First-principles data

compound & space group & functional & relative mass increase Δm/m0 for the first Al uptake step [%] \\
\hline
Tb3Al & Pm-3m, No. 221 & r2SCAN meta-GGA & 2.7 \\